Calculated properties

compound; symmetry; method; result
TaPa₃Na₄N₈; R-3m; r2SCAN; "average Bader volume per Na atom 8.9 Å3; average Bader volume per Pa atom 16.9 Å3; average Bader volume per Ta atom 11.0 Å3; average Bader volume per N atom 17.0 Å3"
AlCu₂MgLa; I-4m2; r2SCAN; "average Bader volume per La atom 23.4 Å3; average Bader volume per Mg atom 6.9 Å3; average Bader volume per Cu atom 25.0 Å3; average Bader volume per Al atom 18.6 Å3"
ZrV2Ga4; I4/mmm; r2SCAN; "average Bader volume per Zr atom 15.2 Å3; average Bader volume per V atom 11.9 Å3; average Bader volume per Ga atom 17.4 Å3"
La2Pd2Sb; P4/mbm; r2SCAN; "average Bader volume per La atom 22.1 Å3; average Bader volume per Pd atom 23.6 Å3; average Bader volume per Sb atom 32.2 Å3"
Sn₄IrRh₂; C2/m; r2SCAN; "average Bader volume per Rh atom 19.7 Å3; average Bader volume per Ir atom 22.8 Å3; average Bader volume per Sn atom 21.3 Å3"
Ba₃Ge₂; P4/mbm; r2SCAN; "average Bader volume per Ba atom 35.1 Å3; average Bader volume per Ge atom 40.0 Å3"
Zn₆VTi; P-6m2; r2SCAN; "average Bader volume per Ti atom 11.1 Å3; average Bader volume per V atom 12.0 Å3; average Bader volume per Zn atom 15.2 Å3"
BaGa4Ge3; P4/mmm; r2SCAN; "average Bader volume per Ba atom 26.1 Å3; average Bader volume per Ga atom 19.5 Å3; average Bader volume per Ge atom 23.5 Å3"
TaYbF₇; P2₁/m; r2SCAN; "average Bader volume per Yb atom 13.9 Å3; average Bader volume per Ta atom 8.8 Å3; average Bader volume per F atom 12.2 Å3"
Al₃Au₄CaSr₂; P-4m2; r2SCAN; "average Bader volume per Sr atom 19.8 Å3; average Bader volume per Ca atom 13.9 Å3; average Bader volume per Au atom 34.8 Å3; average Bader volume per Al atom 13.2 Å3"
AuRh₂Sc₂; P4/mbm; r2SCAN; "average Bader volume per Sc atom 10.3 Å3; average Bader volume per Rh atom 21.2 Å3; average Bader volume per Au atom 23.8 Å3"
FeCr₂Ti₃P₆O₂₄; P1; r2SCAN+U; "average Bader volume per Fe atom 9.3 Å3; average Bader volume per Cr atom 11.9 Å3; average Bader volume per Ti atom 6.9 Å3; average Bader volume per P atom 2.8 Å3; average Bader volume per O atom 15.3 Å3"
PtNiGe₂; Pmn2₁; r2SCAN; "average Bader volume per Ni atom 12.1 Å3; average Bader volume per Pt atom 19.2 Å3; average Bader volume per Ge atom 14.3 Å3"
C₂H₄LiO₅P; P2₁/c; r2SCAN+rVV10; "average Bader volume per Li atom 3.0 Å3; average Bader volume per H atom 3.6 Å3; average Bader volume per C atom 7.8 Å3; average Bader volume per P atom 3.5 Å3; average Bader volume per O atom 17.0 Å3"
Al₃CdLi₄; P-4m2; r2SCAN; "average Bader volume per Li atom 3.7 Å3; average Bader volume per Cd atom 33.9 Å3; average Bader volume per Al atom 27.3 Å3"
Sn₄CuRh; I4/mcm; r2SCAN; "average Bader volume per Rh atom 19.0 Å3; average Bader volume per Cu atom 14.5 Å3; average Bader volume per Sn atom 22.2 Å3"
GaFe₂La₂; Immm; r2SCAN; "average Bader volume per La atom 24.3 Å3; average Bader volume per Fe atom 19.7 Å3; average Bader volume per Ga atom 23.4 Å3"
ZrNi3Ga2; P63/mmc; r2SCAN; "average Bader volume per Zr atom 13.4 Å3; average Bader volume per Ni atom 13.7 Å3; average Bader volume per Ga atom 13.4 Å3"
YbSrRb₂As₂; P-4m2; r2SCAN+rVV10; "average Bader volume per Rb atom 33.9 Å3; average Bader volume per Sr atom 21.0 Å3; average Bader volume per Yb atom 21.8 Å3; average Bader volume per As atom 53.6 Å3"
GaAsO₄·H₂O; C2/c; r2SCAN; "average Bader volume per Ga atom 7.1 Å3; average Bader volume per H atom 1.4 Å3; average Bader volume per As atom 7.4 Å3; average Bader volume per O atom 14.6 Å3"
Sr₂Ge₃O₈; P2₁/c; r2SCAN; "average Bader volume per Sr atom 17.9 Å3; average Bader volume per Ge atom 8.1 Å3; average Bader volume per O atom 17.3 Å3"
Re₃FeLa₅O₁₆; P-1; r2SCAN+U; "average Bader volume per La atom 17.8 Å3; average Bader volume per Fe atom 9.1 Å3; average Bader volume per Re atom 9.8 Å3; average Bader volume per O atom 12.4 Å3"
Al₂Mg₂Se₅; P-3m1; r2SCAN+rVV10; "average Bader volume per Mg atom 5.9 Å3; average Bader volume per Al atom 6.6 Å3; average Bader volume per Se atom 36.7 Å3"
Pd₁₄NbSb; P4/mmm; r2SCAN; "average Bader volume per Nb atom 12.6 Å3; average Bader volume per Pd atom 15.5 Å3; average Bader volume per Sb atom 16.0 Å3"
BaB₂S₄; R-3c; r2SCAN+rVV10; "average Bader volume per Ba atom 28.2 Å3; average Bader volume per B atom 4.4 Å3; average Bader volume per S atom 32.2 Å3"
C₂₀H₁₂FIO₂S; P-1; r2SCAN+rVV10; "average Bader volume per C atom 10.5 Å3; average Bader volume per H atom 6.5 Å3; average Bader volume per O atom 16.0 Å3; average Bader volume per S atom 14.0 Å3; average Bader volume per I atom 50.2 Å3; average Bader volume per F atom 16.1 Å3"
Zn₂Pt₃Hf; P-3m1; r2SCAN; "average Bader volume per Hf atom 11.8 Å3; average Bader volume per Pt atom 20.1 Å3; average Bader volume per Zn atom 10.8 Å3"
gamma-MnP₄; -; r2SCAN; "average Bader volume per Mn atom 9.9 Å3; average Bader volume per P atom 15.6 Å3"
La₅SrSe₆; C2/m; r2SCAN+rVV10; "average Bader volume per Sr atom 18.6 Å3; average Bader volume per La atom 23.7 Å3; average Bader volume per Se atom 33.9 Å3"
GaAu₂Sc₃; P4/mmm; r2SCAN; "average Bader volume per Sc atom 11.4 Å3; average Bader volume per Au atom 27.9 Å3; average Bader volume per Ga atom 25.0 Å3"
Pt₉PdSb₂; P4/mmm; r2SCAN; "average Bader volume per Pd atom 14.0 Å3; average Bader volume per Pt atom 16.7 Å3; average Bader volume per Sb atom 14.8 Å3"
InPb₂I₅; I4/mcm; r2SCAN+rVV10; "average Bader volume per Pb atom 25.7 Å3; average Bader volume per In atom 31.2 Å3; average Bader volume per I atom 42.6 Å3"